DFT-r2SCAN predicts that O6 Pb2 Sb1 Tm1 in C2/m has a mean Bader atomic volume of lead of 20.4 Å3, a mean Bader atomic volume of thulium of 11.7 Å3, a mean Bader atomic volume of antimony of 8.7 Å3 and a mean Bader atomic volume of oxygen of 13.2 Å3. r²SCAN+rVV10 predicts that As1 Fr1 Hg1 in P6₃/mmc has a mean Bader atomic volume of francium of 42.8 Å3, a mean Bader atomic volume of mercury of 30.6 Å3 and a mean Bader atomic volume of arsenic of 32.7 Å3. DFT-r2SCAN predicts that BaPt2Sn2 in P21/m has a mean Bader atomic volume of barium of 25.3 Å3, a mean Bader atomic volume of platinum of 26.6 Å3 and a mean Bader atomic volume of tin of 21.4 Å3. DFT-r2SCAN predicts that Cr1 Rh3 Se4 in P4̄3m has a mean Bader atomic volume of chromium of 10.5 Å3, a mean Bader atomic volume of rhodium of 20.1 Å3 and a mean Bader atomic volume of selenium of 26.0 Å3. DFT-r2SCAN predicts that Zr3Ni3PdAs4 in Pm has a mean Bader atomic volume of zirconium of 13.8 Å3, a mean Bader atomic volume of nickel of 13.2 Å3, a mean Bader atomic volume of palladium of 19.1 Å3 and a mean Bader atomic volume of arsenic of 21.1 Å3. r²SCAN+U predicts that Br2 Cl4 Tl2 U1 in C2/m has a mean Bader atomic volume of thallium of 34.0 Å3, a mean Bader atomic volume of uranium of 19.1 Å3, a mean Bader atomic volume of bromine of 38.9 Å3 and a mean Bader atomic volume of chlorine of 33.2 Å3. r²SCAN+rVV10 gives CuSn2TeS3 in R-3m a mean Bader atomic volume of copper of 14.4 Å3, a mean Bader atomic volume of tin of 18.0 Å3, a mean Bader atomic volume of tellurium of 40.2 Å3 and a mean Bader atomic volume of sulfur of 26.0 Å3. r²SCAN+U gives Ca1 Mn1 O48 P12 Ti8 in R3̄ a mean Bader atomic volume of calcium of 13.4 Å3, a mean Bader atomic volume of manganese of 11.8 Å3, a mean Bader atomic volume of titanium of 6.7 Å3, a mean Bader atomic volume of phosphorus of 2.8 Å3 and a mean Bader atomic volume of oxygen of 15.8 Å3. DFT-r2SCAN gives Mn1 Zn6 Zr2 in P3̄m1 a mean Bader atomic volume of zirconium of 16.1 Å3, a mean Bader atomic volume of manganese of 14.3 Å3 and a mean Bader atomic volume of zinc of 16.3 Å3. DFT-r2SCAN predicts that Ge1 Ir1 Te1 in P2₁ has a mean Bader atomic volume of germanium of 16.6 Å3, a mean Bader atomic volume of iridium of 20.4 Å3 and a mean Bader atomic volume of tellurium of 23.9 Å3. r²SCAN+rVV10 predicts that Ca1 In1 Sb1 in Cmcm has a mean Bader atomic volume of calcium of 15.6 Å3, a mean Bader atomic volume of indium of 29.3 Å3 and a mean Bader atomic volume of antimony of 47.2 Å3. DFT-r2SCAN gives Y3Au2Sn4 in C2/m a mean Bader atomic volume of yttrium of 17.3 Å3, a mean Bader atomic volume of gold of 29.2 Å3 and a mean Bader atomic volume of tin of 29.6 Å3. DFT-r2SCAN gives Hf7 O16 Sr2 in R3̄ a mean Bader atomic volume of strontium of 16.0 Å3, a mean Bader atomic volume of hafnium of 9.9 Å3 and a mean Bader atomic volume of oxygen of 13.2 Å3. DFT-r2SCAN predicts that Al2 Ta2 Ti1 in P4/mbm has a mean Bader atomic volume of titanium of 12.0 Å3, a mean Bader atomic volume of tantalum of 21.5 Å3 and a mean Bader atomic volume of aluminum of 13.6 Å3. r²SCAN+rVV10 predicts that Ba8SrSb6 in R-3 has a mean Bader atomic volume of barium of 32.5 Å3, a mean Bader atomic volume of strontium of 24.5 Å3 and a mean Bader atomic volume of antimony of 61.1 Å3. DFT-r2SCAN predicts that PaTc2Ga in P4/mmm has a mean Bader atomic volume of protactinium of 18.2 Å3, a mean Bader atomic volume of technetium of 17.3 Å3 and a mean Bader atomic volume of gallium of 14.6 Å3.